LiMnC2O6 [#148] was studied in PBEsol (remark: another spin order may be lower), where its net magnetic moment equals 4.0 μB per formula unit.
Within r2SCAN+rVV10, TlCrSn2Se6 [#12] (remark: the magnetic order is undecided) is found to have a net moment of 0.00 μB/formula unit.
Within r2SCAN, Li2CaHgAl6Si6O24 [#147] is found to have a magnetic moment of 0.00 μB/formula unit.
Within PBE+U, Ba3CoNbO7 [Aea2] is found to have a magnetic moment per formula unit of 0.00 μB.